When HgGa4As4Te (R3m) is calculated with r2SCAN, the cell volume V (hexagonal axes) is 746.5 Å³ and the number of formula units Z is 3.
We ran r2SCAN on orthorhombic Dy-Hf-Ir compound DyHf3Ir2 (Pmc21) and found that its volume of the conventional unit cell (Z = 2) is 249.5 Å³.
We ran r2SCAN on TiNb2Co (Imm2) and found that its unit cell volume is 127.3 Å³, its number of formula units Z is 2 and its volume per atom is 15.91 Å³.
We ran r2SCAN+rVV10 on trigonal CsLaThGeS2 (P3m1) and found that its cell volume is 185.6 Å³ and its number of atoms in the cell is 6.